Computed values

PbInSeI (space group R3m, rhombohedral) / r2SCAN shifted to the HSE06 gap + spin-orbit coupling / calculated onset–gap separation (E_onset − E_gap): 0.52 eV / photon energy at which the direct absorption coefficient reaches 10 μm⁻¹: 1.60 eV / absorption coefficient at 589 nm from direct transitions: 27 per μm / ideal PCE at 0.5 μm absorber thickness (direct transitions only): 9.6 %
Mg3Ti9O20 (space group P1, triclinic) / r2SCAN+U shifted to the HSE06 gap / calculated onset–gap separation (E_onset − E_gap): 0.11 eV / photon energy at which the direct absorption coefficient reaches 10 μm⁻¹: 1.11 eV / absorption coefficient at 589 nm from direct transitions: 4.4 per μm / ideal PCE at 0.5 μm absorber thickness (direct transitions only): 24.8 %
Pr6N3S4Cl (space group Pnma, orthorhombic) / r2SCAN shifted to the HSE06 gap (remark: 4f levels left out) / calculated onset–gap separation (E_onset − E_gap): 0.10 eV / photon energy at which the direct absorption coefficient reaches 10 μm⁻¹: 3.34 eV / absorption coefficient at 589 nm from direct transitions: 1.1 per μm / ideal PCE at 0.5 μm absorber thickness (direct transitions only): 19.7 %
AgSO4 (space group P-1, triclinic) / r2SCAN shifted to the HSE06 gap / calculated onset–gap separation (E_onset − E_gap): 0.02 eV / photon energy at which the direct absorption coefficient reaches 10 μm⁻¹: 2.05 eV / ideal PCE at 0.5 μm absorber thickness (direct transitions only): 22.1 %
Fe3O2(PO4)2 (space group P21/c) / r2SCAN+U shifted to the HSE06 gap / calculated onset–gap separation (E_onset − E_gap): 0.02 eV / photon energy at which the direct absorption coefficient reaches 10 μm⁻¹: 2.21 eV / absorption coefficient at 589 nm from direct transitions: 0.00 per μm / ideal PCE at 0.5 μm absorber thickness (direct transitions only): 20.2 %
NaTlPtO4 (space group Imma, orthorhombic) / r2SCAN shifted to the HSE06 gap / calculated onset–gap separation (E_onset − E_gap): 0.82 eV / photon energy at which the direct absorption coefficient reaches 10 μm⁻¹: 3.44 eV / absorption coefficient at 589 nm from direct transitions: 0.00 per μm / ideal PCE at 0.5 μm absorber thickness (direct transitions only): 4.6 %
Ca2ScWO6 (space group C2/m, monoclinic) / r2SCAN+U shifted to the HSE06 gap / calculated onset–gap separation (E_onset − E_gap): 1.17 eV / photon energy at which the direct absorption coefficient reaches 10 μm⁻¹: 2.78 eV / absorption coefficient at 589 nm from direct transitions: 0.49 per μm / ideal PCE at 0.5 μm absorber thickness (direct transitions only): 9.8 %
C34H44 (space group P-1, triclinic) / r2SCAN+rVV10 shifted to the HSE06 gap / calculated onset–gap separation (E_onset − E_gap): 0.00 eV / photon energy at which the direct absorption coefficient reaches 10 μm⁻¹: 2.15 eV / ideal PCE at 0.5 μm absorber thickness (direct transitions only): 10.4 %
SiSb2 (space group Pbam) / r2SCAN+rVV10 shifted to the HSE06 gap / calculated onset–gap separation (E_onset − E_gap): 0.14 eV / photon energy at which the direct absorption coefficient reaches 10 μm⁻¹: 1.73 eV / absorption coefficient at 589 nm from direct transitions: 24 per μm / ideal PCE at 0.5 μm absorber thickness (direct transitions only): 23.9 %
FeTiTe3 (space group P2_1/m, monoclinic) / r2SCAN+rVV10 shifted to the HSE06 gap / calculated onset–gap separation (E_onset − E_gap): 0.14 eV / photon energy at which the direct absorption coefficient reaches 10 μm⁻¹: 1.03 eV / absorption coefficient at 589 nm from direct transitions: 48 per μm / ideal PCE at 0.5 μm absorber thickness (direct transitions only): 15.5 %
YAuSe2 (space group Ima2, orthorhombic) / r2SCAN shifted to the HSE06 gap / calculated onset–gap separation (E_onset − E_gap): 0.18 eV / photon energy at which the direct absorption coefficient reaches 10 μm⁻¹: 1.88 eV / absorption coefficient at 589 nm from direct transitions: 22 per μm / ideal PCE at 0.5 μm absorber thickness (direct transitions only): 25.4 %
TlAgRuF6 (space group C2, monoclinic) / r2SCAN shifted to the HSE06 gap / calculated onset–gap separation (E_onset − E_gap): 0.04 eV / photon energy at which the direct absorption coefficient reaches 10 μm⁻¹: 3.60 eV / absorption coefficient at 589 nm from direct transitions: 0.00 per μm / ideal PCE at 0.5 μm absorber thickness (direct transitions only): 4.5 %
Li2Cu2NpSe4 (space group C2/m) / r2SCAN shifted to the HSE06 gap / calculated onset–gap separation (E_onset − E_gap): 0.21 eV / photon energy at which the direct absorption coefficient reaches 10 μm⁻¹: 1.99 eV / absorption coefficient at 589 nm from direct transitions: 13 per μm / ideal PCE at 0.5 μm absorber thickness (direct transitions only): 23.8 %
CeYO2S (space group P3m1, trigonal) / r2SCAN shifted to the HSE06 gap / calculated onset–gap separation (E_onset − E_gap): 0.03 eV / photon energy at which the direct absorption coefficient reaches 10 μm⁻¹: 2.78 eV / absorption coefficient at 589 nm from direct transitions: 0.00 per μm / ideal PCE at 0.5 μm absorber thickness (direct transitions only): 8.4 %
LiF3 (space group R-3m, rhombohedral) / r2SCAN shifted to the HSE06 gap / calculated onset–gap separation (E_onset − E_gap): 0.04 eV / photon energy at which the direct absorption coefficient reaches 10 μm⁻¹: 4.13 eV / absorption coefficient at 589 nm from direct transitions: 0.00 per μm / ideal PCE at 0.5 μm absorber thickness (direct transitions only): 0.0 %
Li3Hg2SbO6 (space group C2/m, monoclinic) / r2SCAN shifted to the HSE06 gap / calculated onset–gap separation (E_onset − E_gap): 0.78 eV / photon energy at which the direct absorption coefficient reaches 10 μm⁻¹: 3.71 eV / absorption coefficient at 589 nm from direct transitions: 0.00 per μm / ideal PCE at 0.5 μm absorber thickness (direct transitions only): 7.1 %